First-principles data

Q: What does revPBE give for PbGe (F-43m)?
A: The cell volume (Z = 4) is 272.5 Å³.

Q: What does PBEsol give for Li7SbO6 (R3)?
A: The cell volume V (hexagonal axes) is 388.9 Å³ and the number of formula units Z is 3.

Q: What does PBEsol give for Ga5Al3P8 (Amm2)?
A: The cell volume is 647.8 Å³ and the number of formula units Z is 2.

Q: What does r²SCAN+rVV10 give for Na2ZnSn2S6 (Fdd2)?
A: The volume of the conventional unit cell (88 atoms) is 2209 Å³.

Q: What does r²SCAN+rVV10 give for Pb2BiO2I2F (P4/nmm)?
A: The unit cell volume (Z = 2) is 383.0 Å³.

Q: What does PET-OMat-S (machine-learned potential) give for fcc Li?
A: The cell volume V is 80.34 Å³ and the number of atoms in the cell is 4.

Q: What does PBE give for La11Mn4In5Ga4 (Cmmm)?
A: The volume of the conventional unit cell is 1288 Å³, the number of formula units Z is 2 and the volume per atom is 26.83 Å³.

Task: estimate the HSE06 result for MgHfIrGa (F-43m).
Answer: volume of the unit cell (Z = 4) 267.2 Å³

Task: estimate the PBEsol result for Co3Pb2Al (I4/mmm).
Answer: unit-cell volume 361.0 Å³ and number of atoms in the cell 24

Task: estimate the r²SCAN result for hexagonal epsilon-NbN.
Answer: volume of the unit cell 86.96 Å³ and number of atoms in the cell 8

Q: What does r²SCAN give for HfZr3Ni2 (Fmm2)?
A: The unit cell volume is 435.8 Å³, the number of formula units Z is 4 and the volume per atom is 18.16 Å³.

Q: What does HISS+SOC give for Pb2SrHf2O7 (I4/mmm)?
A: The volume of the conventional unit cell is 351.6 Å³ and the number of formula units Z is 2.

Q: What does MACE-MPA-0 (machine-learned potential) give for CaSrSn2O6 (Pmm2)?
A: The cell volume is 138.3 Å³ and the number of formula units Z is 1.

Task: estimate the r²SCAN result for YGe2TaO8 (I-4m2).
Answer: volume of the unit cell (24 atoms) 284.7 Å³

Q: What does r²SCAN give for Sn2Ge5Se7 (R-3m)?
A: The conventional cell volume (hexagonal axes, 42 atoms) is 988.6 Å³.

Task: estimate the r²SCAN result for SbTaC2 (P6_3mc).
Answer: volume of the conventional unit cell (8 atoms) 157.5 Å³ and volume per atom 19.69 Å³